DFT results

According to r²SCAN+rVV10, amorphous Si92Ti8 oxide (remark: a learned potential made the glass) has a mass density of 2.273 g/cc, a Young's modulus of elasticity of 65.691 GPa, an average cation coordination number of 4.025, a mean bond length ⟨d⟩ of 1.637 Å and an energy of formation ΔE_f of -2.992 eV/atom. According to r²SCAN+rVV10, Cs4MgCd5Te2S6 [P21] has a ρ of 4.65 g/cc, an energy relative to competing phases of 30 meV atom⁻¹ and a cohesive energy of 3.04 eV/atom. According to r²SCAN+rVV10, melt-quenched amorphous 39Ta2O5·41.2TiO2·8.1Nb2O5·11.8SiO2 (remark: a learned potential made the glass) has a mass density of 6.028 g/cc, a Young's modulus of elasticity of 92.676 GPa, an average cation coordination number of 5.472, a mean bond length ⟨d⟩ of 1.932 Å and an energy of formation ΔE_f of -3.059 eV/atom. According to HSE06 hybrid DFT, K2YScTe8 [P422] has a ρ of 5.110 g/cc, a mean nearest-neighbour (NN) spacing of 2.994 Å, an a of 6.755 Å, a unit cell dimension c of 8.780 Å, an average distance from Sc to its 8 nearest neighbors of 3.077 Å and an average distance from Y to its 8 nearest neighbors of 3.195 Å. According to r2SCAN meta-GGA, RhPd8 [I4/mmm] has a ρ of 11.91 g/cc, a mean nearest-neighbour (NN) spacing of 2.738 Å, an a of 8.265 Å, a unit cell dimension c of 3.895 Å and an average distance from Pd to its 12 nearest neighbors of 2.756 Å. At the HSE06 hybrid DFT level, Ti4Rh4Bi3As [P-43m] shows a ρ of 9.527 g/cc, a mean nearest-neighbour (NN) spacing of 2.610 Å, an a of 6.104 Å and an average nearest-neighbor distance at the 4-coordinate Bi site of 2.679 Å. According to HSE06 hybrid DFT, Be2CdHgSe4 [I-4] has a ρ of 6.053 g/cc, a mean nearest-neighbour (NN) spacing of 2.349 Å, an a of 5.723 Å, a unit cell dimension c of 10.84 Å and an average nearest-neighbor distance at the 2-coordinate Se site of 2.248 Å. According to r2SCAN meta-GGA, MnIn3 [P4_2/mnm] has a ρ of 7.09 g/cc, an energy relative to competing phases of 26 meV atom⁻¹, a cohesive energy of 2.62 eV/atom and a density of states at the Fermi level of 0.47 per eV per atom.